Formula & Symmetry & Theory & Remark & B/G & Longitudinal speed of sound [km s⁻¹] & Shear-wave speed c$_s$ [km s⁻¹] & v$_m$ [km s⁻¹] & Debye temperature θ$_D$ [K] & Minimum lattice thermal conductivity κ$_{min}$ [W/(m·K)] \\
\hline
SmCdGa & P-62m & r2SCAN meta-GGA & metallic, and in good metals electrons carry most of the heat & 1.45 & 4.14 & 2.48 & 2.75 & 288 & 0.63 \\
Rb2NiCl6 & Fm-3m & r2SCAN+U+rVV10 & - & 1.82 & 3.24 & 1.82 & 2.03 & 207 & 0.45 \\
monoclinic Sc$_2$HfCo$_2$ & C2/c & r2SCAN meta-GGA & metallic, and in good metals electrons carry most of the heat & 3.37 & 4.46 & 2.06 & 2.32 & 266 & 0.71 \\
orthorhombic TaWNi$_6$ & Pmm2 & r2SCAN meta-GGA & metallic, and in good metals electrons carry most of the heat & 2.59 & 5.56 & 2.80 & 3.14 & 411 & 1.2 \\
MnV5(PO4)6 & P1 & r2SCAN+U & - & 3.30 & 7.35 & 3.41 & 3.84 & 500 & 1.5 \\
Sb10Se3 & R-3m & r2SCAN+rVV10 & metallic, and in good metals electrons carry most of the heat & 1.55 & 3.38 & 1.99 & 2.20 & 213 & 0.43 \\
Cu9Zn2Ge & P4/mmm & r2SCAN meta-GGA & metallic, and in good metals electrons carry most of the heat & 2.93 & 4.92 & 2.38 & 2.68 & 347 & 1.0 \\
Sn5O2(PO4)2 & P-1 & r2SCAN meta-GGA & - & 1.43 & 2.75 & 1.65 & 1.83 & 210 & 0.50 \\
SrLaS2F & P4/nmm & r2SCAN meta-GGA & - & 4.73 & 4.22 & 1.71 & 1.94 & 199 & 0.51 \\
Sc5TiC4 & C2/m & r2SCAN meta-GGA & metallic, and in good metals electrons carry most of the heat & 1.41 & 7.99 & 4.83 & 5.34 & 645 & 1.6 \\
monoclinic Y$_6$CuS$_5$ & C2/m & r2SCAN meta-GGA & metallic, and in good metals electrons carry most of the heat & 1.63 & 5.67 & 3.29 & 3.65 & 391 & 0.88 \\
triclinic Zn$_3$In$_2$O$_6$ & P1 & r2SCAN meta-GGA & - & 3.23 & 5.77 & 2.70 & 3.04 & 389 & 1.1 \\